DFT results

LDA predicts that stannite Cu2ZnGeSe4 (space group I-42m) (remark: doubtful: it includes the strain energy of another functional's geometry) has a ΔH_f of -0.33 eV/atom.

r2SCAN and HSE06 gives orthorhombic LiO2 a frequency of the strongest IR mode of 362 1/cm, an IR intensity of the most intense mode of 256 km/mol, a total integrated IR intensity of 655 km/mol and a highest polar longitudinal optical phonon frequency of 577 1/cm.

HISS gives In4Ga2As3Sb3 (space group P3m1) (-1% uniaxial deformation along [1-100]) a V/N of 29.2 Å³ per atom.

r2SCAN+rVV10 with HSE06 band edges predicts that P63/mmc BN (0001)/Fm-3m CeO2 (111) has a VBM of BN relative to CeO2 of 1.29 eV and a CBM of BN relative to CeO2 of 3.33 eV.